r2SCAN+rVV10 predicts that I10RuY6 (P-1) has a distance between the nearest yttrium and ruthenium atoms of 2.52 Å and a distance between the nearest yttrium and iodine atoms of 2.98 Å.
r2SCAN+rVV10 gives NiSr8Zn2 (C2/m) a nearest-neighbour Zn–Zn distance of 2.69 Å, a distance between the nearest strontium and nickel atoms of 2.87 Å and a distance between the nearest strontium and zinc atoms of 3.22 Å.
r2SCAN gives C3CsMnN3S3 (P2_1/c) a distance between the nearest carbon and nitrogen atoms of 1.17 Å, a distance between the nearest carbon and sulfur atoms of 1.62 Å, a distance between the nearest manganese and nitrogen atoms of 2.07 Å and a distance between the nearest cesium and nitrogen atoms of 3.21 Å.
r2SCAN+U+rVV10 gives CsKV2Cl8 (R-3) a distance between the nearest vanadium and chlorine atoms of 2.23 Å, a distance between the nearest potassium and chlorine atoms of 3.12 Å and a distance between the nearest cesium and chlorine atoms of 3.58 Å.
r2SCAN gives Y4CuAg (P4/mmm) a distance between the nearest yttrium and copper atoms of 3.02 Å and a distance between the nearest yttrium and silver atoms of 3.13 Å.
r2SCAN predicts that In3K3O8Pt (R-3m) has a distance between the nearest platinum and oxygen atoms of 2.05 Å, a distance between the nearest indium and oxygen atoms of 2.19 Å and a distance between the nearest potassium and oxygen atoms of 2.70 Å.
r2SCAN gives InLa2Pd4Sn (P-3m1) a distance between the nearest palladium and indium atoms of 2.78 Å, a distance between the nearest palladium and tin atoms of 2.79 Å and a distance between the nearest lanthanum and palladium atoms of 3.05 Å.
r2SCAN+rVV10 predicts that Cl8Ga2InK (P-3m1) has a distance between the nearest gallium and chlorine atoms of 2.15 Å, a distance between the nearest potassium and chlorine atoms of 3.11 Å and a distance between the nearest indium and chlorine atoms of 3.24 Å.
r2SCAN+U gives A-site-ordered perovskite Cu3Fe4O12Tb a distance between the nearest copper and oxygen atoms of 1.86 Å, a distance between the nearest iron and oxygen atoms of 1.99 Å and a distance between the nearest terbium and oxygen atoms of 2.58 Å.
r2SCAN gives CuFe4Zn5 (P4/mmm) a nearest-neighbour Cu–Cu distance of 2.55 Å, a nearest-neighbour Fe–Fe distance of 2.55 Å and a nearest-neighbour Zn–Zn distance of 2.55 Å.
r2SCAN gives Ag4Zn5Al2 (P2/m) a distance between the nearest silver and zinc atoms of 2.67 Å and a distance between the nearest zinc and aluminum atoms of 2.69 Å.
r2SCAN predicts that Ca2Cu7Ga (P-4m2) has a nearest-neighbour Cu–Cu distance of 2.38 Å, a distance between the nearest copper and gallium atoms of 2.45 Å and a distance between the nearest calcium and copper atoms of 3.04 Å.
r2SCAN gives AlCu4ScTiZn (P4/mmm) a distance between the nearest copper and zinc atoms of 2.57 Å, a distance between the nearest titanium and copper atoms of 2.57 Å, a distance between the nearest copper and aluminum atoms of 2.67 Å and a distance between the nearest scandium and copper atoms of 2.67 Å.
r2SCAN gives Al3Ga3Y2 (R-3m) a nearest-neighbour Al–Al distance of 2.68 Å, a distance between the nearest gallium and aluminum atoms of 2.83 Å and a distance between the nearest yttrium and gallium atoms of 2.99 Å.
r2SCAN+rVV10 gives BrCr2IS2 (Pmm2) a distance between the nearest chromium and sulfur atoms of 2.40 Å, a distance between the nearest chromium and bromine atoms of 2.52 Å and a distance between the nearest chromium and iodine atoms of 2.69 Å.
r2SCAN+U predicts that Li2MnO8RaV2 (P-3) has a distance between the nearest vanadium and oxygen atoms of 1.70 Å, a distance between the nearest lithium and oxygen atoms of 1.97 Å, a distance between the nearest manganese and oxygen atoms of 2.18 Å and a distance between the nearest radium and oxygen atoms of 2.91 Å.
r2SCAN gives CrFe2Rh9 (P4/mmm) a distance between the nearest iron and rhodium atoms of 2.66 Å, a distance between the nearest chromium and rhodium atoms of 2.67 Å and a nearest-neighbour Rh–Rh distance of 2.67 Å.
r2SCAN+U gives O3VYb (P-1) a distance between the nearest vanadium and oxygen atoms of 1.91 Å and a distance between the nearest ytterbium and oxygen atoms of 2.23 Å.
r2SCAN gives CoPdPt4 (P4/mmm) a distance between the nearest cobalt and platinum atoms of 2.63 Å, a nearest-neighbour Pd–Pd distance of 2.73 Å and a nearest-neighbour Pt–Pt distance of 2.73 Å.
r2SCAN+U predicts that Mg2Nb2NiO8 (C2/c) has a distance between the nearest niobium and oxygen atoms of 1.82 Å, a distance between the nearest magnesium and oxygen atoms of 1.97 Å and a distance between the nearest nickel and oxygen atoms of 2.05 Å.
r2SCAN+U gives Cl6PuRb2 (Cmc2_1) a distance between the nearest plutonium and chlorine atoms of 2.60 Å and a distance between the nearest rubidium and chlorine atoms of 3.53 Å.
r2SCAN predicts that CoZr3 (Cmcm) has a distance between the nearest zirconium and cobalt atoms of 2.60 Å.
r2SCAN predicts that La2Pd3PtAs4 (P-4m2) has a distance between the nearest palladium and arsenic atoms of 2.48 Å, a distance between the nearest platinum and arsenic atoms of 2.58 Å and a distance between the nearest lanthanum and palladium atoms of 3.32 Å.
r2SCAN gives Cr3Rh4Si (I4/mmm) a distance between the nearest chromium and rhodium atoms of 2.54 Å and a distance between the nearest rhodium and silicon atoms of 2.54 Å.
r2SCAN gives Mg5Ni6Si (Immm) a distance between the nearest nickel and silicon atoms of 2.34 Å and a distance between the nearest magnesium and nickel atoms of 2.51 Å.
r2SCAN+rVV10 predicts that CeKS4V (P2_1/m) has a distance between the nearest vanadium and sulfur atoms of 2.19 Å, a distance between the nearest cerium and sulfur atoms of 2.84 Å and a distance between the nearest potassium and sulfur atoms of 3.19 Å.
r2SCAN+rVV10 predicts that C30H24CdN4O8 (P-1) has a distance between the nearest cadmium and oxygen atoms of 2.29 Å.
r2SCAN+U+rVV10 gives Cl4Fr2Mn (I4/mmm) a distance between the nearest manganese and chlorine atoms of 2.52 Å and a distance between the nearest francium and chlorine atoms of 3.55 Å.
r2SCAN gives CaCeNb2O8 (I-4) a distance between the nearest niobium and oxygen atoms of 1.87 Å, a distance between the nearest cerium and oxygen atoms of 2.34 Å and a distance between the nearest calcium and oxygen atoms of 2.40 Å.
r2SCAN gives Al3Ca2Pt4Sn (P-4m2) a distance between the nearest platinum and aluminum atoms of 2.44 Å, a distance between the nearest platinum and tin atoms of 2.63 Å and a distance between the nearest calcium and platinum atoms of 3.28 Å.
r2SCAN predicts that As2CeO8Sr (I-4) has a distance between the nearest arsenic and oxygen atoms of 1.70 Å, a distance between the nearest cerium and oxygen atoms of 2.37 Å and a distance between the nearest strontium and oxygen atoms of 2.51 Å.
r2SCAN+rVV10 gives AuCl6Na (C2/m) a nearest-neighbour Cl–Cl distance of 2.00 Å, a distance between the nearest gold and chlorine atoms of 2.30 Å and a distance between the nearest sodium and chlorine atoms of 2.69 Å.